DFT results

According to DFT (r2SCAN), NbCo$_2$B(011) [No. 14] (top layer Co, then B) has a specific surface energy of 2.84 J/m².
At the DFT-PBEsol level, Ga$_3$Al$_2$P$_4$Sb(010) [No. 8] (film 3.9 angstroms in thickness) shows a specific surface energy of 0.66 J/m².
At the DFT (r2SCAN) level, the (001) surface of bilayer strontium ruthenate (Sr$_3$Ru$_2$O$_7$) [No. 139] (top layer O, then Sr) shows a specific surface energy of 0.74 J/m².
At the DFT (r2SCAN) level, SrZn$_2$Al$_5$(010) [No. 71] (film 7.3 angstroms in thickness) shows a specific surface energy of 0.90 J/m².
According to DFT (r2SCAN), the (100) surface of Ti2MnCo [Fm-3m] has a specific surface energy of 2.29 J/m².
According to DFT (r2SCAN), perovskite barium stannate(110) (top layer half a layer of O, then BaSnO) has a specific surface energy of 1.43 J/m².
At the r²SCAN+rVV10 level, MgSnAsP(010) [No. 24] shows a specific surface energy of 0.91 J/m².
At the DFT-PBEsol level, the (100) surface of BaGa4 [I4/mmm] (13.6 Å film) shows a specific surface energy of 0.80 J/m².